DFT results

Q: What does HSE06 give for RuN2 (space group Pnnm)?
A: The wavenumber of the lowest-lying optical phonon at the Brillouin zone centre (negative if imaginary) is 164.4 cm^-1.

Q: What does HSE06 give for Sc3Se2S (space group Immm) (-1% uniaxial strain along [001])?
A: The wavenumber of the lowest-lying optical phonon at the Brillouin zone centre (negative if imaginary) is 93.90 cm^-1.

Task: estimate the r2SCAN result for Al$_2$NP (space group P3m1, trigonal) ((11$\bar{2}$0) biaxial strain, ε$_∥$ = +1.6%, ε$_⊥$ = 0).
Answer: wavenumber of the lowest-lying optical phonon at the Brillouin zone centre (negative if imaginary) 162.1 cm^-1

Task: estimate the r2SCAN result for Zn$_3$S$_2$Te (space group P6$_3$mc, hexagonal).
Answer: wavenumber of the lowest-lying optical phonon at the Brillouin zone centre (negative if imaginary) 30.87 cm^-1, Tr(κ$_L$)/3 at 300 K 9.206 W m-1 K-1, κ$_{lat}$ ⊥ c at 300 K 10.14 W m-1 K-1, c-axis lattice thermal conductivity at 300 K 7.343 W m-1 K-1 and mean κ$_{lat}$ of the monoisotopic crystal at T = 300 K 9.574 W m-1 K-1

Q: What does MACE-MPA-0 (machine-learned potential) give for Zr4NiGa (space group I422)?
A: The wavenumber of the lowest-lying optical phonon at the Brillouin zone centre (negative if imaginary) is 58.74 cm^-1.

Task: estimate the PBEsol result for AuNaF$_6$ (space group R$\bar{3}$, rhombohedral).
Answer: wavenumber of the lowest-lying optical phonon at the Brillouin zone centre (negative if imaginary) -57.73 cm^-1, mean clamped-ion dielectric constant 2.708, zero-frequency electronic refractive index (directional average) 1.646 and linear birefringence (e-ray index minus o-ray index) 0.090

Task: estimate the PBEsol result for full-Heusler SnPd$_2$Hf (biaxially strained by -0.8% in the (001) plane).
Answer: wavenumber of the lowest-lying optical phonon at the Brillouin zone centre (negative if imaginary) 90.38 cm^-1

Task: estimate the PET-OMAD-S (machine-learned potential) result for AlNb$_2$W (space group P4/mmm, tetragonal).
Answer: wavenumber of the lowest-lying optical phonon at the Brillouin zone centre (negative if imaginary) 154.5 cm^-1

Q: What does GAM give for MgCuAl (space group Cmcm) (remark: doubtful: it relaxed to a cell whose proportions differ from the given one's by over 8%)?
A: The wavenumber of the lowest-lying optical phonon at the Brillouin zone centre (negative if imaginary) is 78.02 cm^-1.

Q: What does r2SCAN give for Cu3Au-type CdPt$_3$ (biaxially strained by -1.6% in the (001) plane)?
A: The wavenumber of the lowest-lying optical phonon at the Brillouin zone centre (negative if imaginary) is 108.5 cm^-1.

Task: estimate the PBEsol result for Ca4N2ClI (space group P-6m2) (-1% uniaxial strain along [11-20]).
Answer: wavenumber of the lowest-lying optical phonon at the Brillouin zone centre (negative if imaginary) 63.02 cm^-1

Q: What does r2SCAN give for In$_2$AuAgZr$_8$ (space group C2/m, monoclinic) (biaxially strained by +2% in the (001) plane)?
A: The wavenumber of the lowest-lying optical phonon at the Brillouin zone centre (negative if imaginary) is 60.37 cm^-1.

Q: What does HSE06 give for BiFeLa$_3$ (space group R3m, rhombohedral) (biaxially strained by +2% in the (0001) plane)?
A: The wavenumber of the lowest-lying optical phonon at the Brillouin zone centre (negative if imaginary) is -93.49 cm^-1.

Task: estimate the r2SCAN result for CdPb3Sn2S6 (space group Pm) (at 1.5 GPa).
Answer: wavenumber of the lowest-lying optical phonon at the Brillouin zone centre (negative if imaginary) 19.69 cm^-1

Task: estimate the r2SCAN result for BeZn3S4 (space group R3m) (+2.4% uniaxial strain along [1-100]).
Answer: wavenumber of the lowest-lying optical phonon at the Brillouin zone centre (negative if imaginary) 60.35 cm^-1, mean clamped-ion dielectric constant 5.295 and zero-frequency electronic refractive index (directional average) 2.301

Q: What does optB88-vdW give for PtSeTe (space group P-3m1)?
A: The wavenumber of the lowest-lying optical phonon at the Brillouin zone centre (negative if imaginary) is 32.57 cm^-1.

Q: What does MACE-MPA-0 (machine-learned potential) give for AgHg2BSe4 (space group I-4) (+0.8% biaxial strain in the (001) plane)?
A: The wavenumber of the lowest-lying optical phonon at the Brillouin zone centre (negative if imaginary) is 23.81 cm^-1.

Task: estimate the PET-OMAD-S (machine-learned potential) result for ScLaZn$_6$ (space group P4/mmm, tetragonal).
Answer: wavenumber of the lowest-lying optical phonon at the Brillouin zone centre (negative if imaginary) 20.99 cm^-1

Q: What does PBEsol give for ZnCu$_2$SiSe$_2$Te$_2$ (space group Fmm2, orthorhombic)?
A: The wavenumber of the lowest-lying optical phonon at the Brillouin zone centre (negative if imaginary) is 53.02 cm^-1, the Tr(κ$_L$)/3 at 300 K is 6.179 W m-1 K-1 and the mean κ$_{lat}$ of the monoisotopic crystal at T = 300 K is 6.292 W m-1 K-1.

Task: estimate the PBEsol result for Tl$_4$PI (space group R$\bar{3}$m, rhombohedral) (same cell size and shape as Cs$_4$PI).
Answer: wavenumber of the lowest-lying optical phonon at the Brillouin zone centre (negative if imaginary) -91.06 cm^-1

Task: estimate the r2SCAN result for HfZrO4 (space group Pmn21).
Answer: wavenumber of the lowest-lying optical phonon at the Brillouin zone centre (negative if imaginary) 89.36 cm^-1, mean clamped-ion dielectric constant 5.539 and zero-frequency electronic refractive index (directional average) 2.354

Task: estimate the r2SCAN result for ordered Sc$_{0.5}$Al$_{0.5}$N (space group R3m, rhombohedral) (at 12 GPa).
Answer: wavenumber of the lowest-lying optical phonon at the Brillouin zone centre (negative if imaginary) 159.3 cm^-1, Tr(κ$_L$)/3 at 300 K 86.62 W m-1 K-1, κ$_{lat}$ ⊥ c at 300 K 105.2 W m-1 K-1, c-axis lattice thermal conductivity at 300 K 49.42 W m-1 K-1 and mean κ$_{lat}$ of the monoisotopic crystal at T = 300 K 86.69 W m-1 K-1

Task: estimate the PBEsol result for chalcopyrite ZnGeSb$_2$ (biaxially strained by -3% in the (001) plane).
Answer: wavenumber of the lowest-lying optical phonon at the Brillouin zone centre (negative if imaginary) 44.66 cm^-1

Task: estimate the r2SCAN result for Cu3TaS2Te2 (space group Cmm2) (-3% uniaxial strain along [010]).
Answer: wavenumber of the lowest-lying optical phonon at the Brillouin zone centre (negative if imaginary) 69.38 cm^-1, mean clamped-ion dielectric constant 7.377 and zero-frequency electronic refractive index (directional average) 2.716